Computed values

- ZnHg2Cd3S6 in P3m1: hybrid DFT (HSE06) atomic volume 25 Å³/atom
- Ti3SnPb2O9 in P4/mmm, under 2 GPa: MACE-MPA-0 (machine-learned potential) atomic volume 12 Å³/atom
- CoFe5MnGe in P2/m, +1% (100) biaxial strain: DFT (r2SCAN) atomic volume 12 Å³/atom
- RhTlCs2F6 in Fm-3m: DFT (r2SCAN) atomic volume 20 Å³/atom